DFT-r2SCAN gives tetragonal Rh2MnSb(112) surface a vacuum work function of 4.4 eV.

r2SCAN with HSE06 band edges gives Ba on In's site in Ba2InO3F in P4/nmm (remark: further charges may be stable) a (0/-) acceptor level above the valence band of 1.01 eV and a (0/-) acceptor level below the conduction band of 2.61 eV.

DFT-r2SCAN gives hexagonal SrPd3In2 in #191 a DOS at EF of 0.22 per eV per atom.

DFT-HSE06 gives triclinic In3Ga3N3PAs2 in #1 (at a pressure of 4.5 GPa) a DOS near EF (about ±0.4 eV) of 0.096 states/eV per atom.